| Compound | Symmetry | Functional | Result |
|---|---|---|---|
| Li2IrHg | #139 | SG4 | volume of the unit cell 115.0 Å³; number of formula units Z 2 |
| WTa6Ti | #200 | SCAN+rVV10 | volume of the unit cell 139.1 Å³; number of atoms in the cell 8; volume per atom 17.39 Å³ |